(100) Ba4AgAuO6 surface (Cmcm), O-terminated, with O and 2 Ba beneath, from the bulk band edges; HSE; VBM depth below vacuum: 3.40 eV
(010) Mg2C3 surface (C2/m), Mg2C3-terminated, with Mg2C3 beneath, from the bulk band edges; HSE; VBM depth below vacuum: 4.49 eV
(010) SrCuBiS3 surface (P2_1/m), film thickness 7.9 Å; optB86b-vdW; VBM depth below vacuum: 4.56 eV
(100) zircon-type ZrSiO4 surface; r²SCAN; VBM depth below vacuum: 7.73 eV
MgSi16O32 (P2/m), (001) surface, ending in 2 O over Si2O, Si2O and 2 O, from the bulk band edges; HSE; VBM depth below vacuum: 4.62 eV
(010) Ca3TeO6 surface (P2_1/c), O-terminated, with O and CaO beneath, from the bulk band edges; HSE; VBM depth below vacuum: 7.75 eV
(010) MgZnO2 surface (Pna2_1), MgZnO2-terminated, with MgZnO2, pattern: 1 of 2 that end so beneath, from the bulk band edges; HSE; VBM depth below vacuum: 6.92 eV
(110) AgGaSeS surface (Cc), Se-terminated, with Ga beneath, from the bulk band edges; r²SCAN; VBM depth below vacuum: 5.79 eV
(111) Ba2CaSeO6 surface (Fm-3m), terminated by half a plane of Ca, with Ba beneath, from the bulk band edges; HSE; VBM depth below vacuum: 3.80 eV
(101) BeCdSn2P4 surface (I-4), terminated by half a plane of Cd, with P beneath, from the bulk band edges; HSE; VBM depth below vacuum: 5.17 eV
(001) Zr3GeO8 surface (I-42m), terminated by 2 O, with 2 Zr beneath, from the bulk band edges; HSE; VBM depth below vacuum: 8.78 eV
Mg2Zn2Se3Te (Cm), (010) surface, 10.4 Å film; GGA-PBEsol; VBM depth below vacuum: 5.77 eV
(001) Sr2NdBiO6 surface (P2_1/c), terminated by 2 O, with NdBi beneath, from the bulk band edges; r²SCAN (remark: 4f levels left out); VBM depth below vacuum: 5.68 eV
SnInBiTe4, sheet; revTPSS (remark: doubtful); VBM depth below vacuum: 5.18 eV
(001) Ba2P6O17 surface (P2_1), terminated by half a plane of O, with O, half a plane of P, O, O, half a plane of O and O beneath, from the bulk band edges; HSE; VBM depth below vacuum: 9.54 eV
SrW2O6 (C2/m), (010) surface, 13.2 Å film; r²SCAN; VBM depth below vacuum: 6.23 eV
LiRuF6 (R-3), (01-12) surface; r²SCAN; VBM depth below vacuum: 9.09 eV
(0001) Bi2SnTe4 surface (R-3m), Te-terminated, with Bi beneath, from the bulk band edges; HSE; VBM depth below vacuum: 5.12 eV
CsVO2(SeO3) (P21), (001) surface, ending in O over Se and O, from the bulk band edges; HSE; VBM depth below vacuum: 8.09 eV
(101) chalcopyrite MgSnAs2 surface, terminated by half a plane of As, with Mg, As and Sn beneath, from the bulk band edges; r2SCAN+rVV10; VBM depth below vacuum: 4.75 eV
(100) xenotime-type ScAsO4 surface; r²SCAN; VBM depth below vacuum: 8.03 eV
(110) Ag2CdGeS4 surface (Pmn2_1), Cd-terminated, with S beneath, from the bulk band edges; HSE; VBM depth below vacuum: 6.02 eV
SrWO4, (010) film, slab thickness of about 12 Å, indexed in the ordered cell, O atoms nearest the surface replaced with S; HSE; VBM depth below vacuum: 6.96 eV
molybdite (MoO3), (100) face, O-terminated, with Mo beneath, from the bulk band edges; HSE; VBM depth below vacuum: 9.58 eV [observed: MoO3 (Pnma): surface ionisation energy = 9.5 eV]
Nd3RuO7 (Amm2), (100) surface, ending in Nd2O3 over 2 O, from the bulk band edges; r²SCAN (remark: 4f levels left out); VBM depth below vacuum: 4.22 eV
(100) SrCaPb surface (Pnma); r²SCAN; VBM depth below vacuum: 2.41 eV
(10-1) Bi2Pd(SeO3)4 surface (P2_1/c), terminated by half a plane of Se2O4, with O, Bi, O, SeO, PdO2, SeO, O, Bi, O, Se2O4 and O beneath, from the bulk band edges; r²SCAN; VBM depth below vacuum: 6.12 eV
(116) In2AlSb3 surface (I-4m2), In2AlSb3-terminated, with In2AlSb3 beneath, from the bulk band edges; HSE; VBM depth below vacuum: 4.91 eV
TiCl2 (Fmm2), sheet, thickness of 2 layers; HSE06+D3; VBM depth below vacuum: 4.45 eV
(001) monoclinic Ba2MgSi2O7 surface, Ba-terminated, with O beneath, from the bulk band edges; HSE; VBM depth below vacuum: 7.18 eV
BaZnCl4 (Pbcn), (010) surface, ending in 2 Cl over Ba, from the bulk band edges; r2SCAN+rVV10; VBM depth below vacuum: 7.66 eV
(001) ScWN3 surface (P2_1/m), N-terminated, with W beneath, from the bulk band edges; HSE; VBM depth below vacuum: 6.72 eV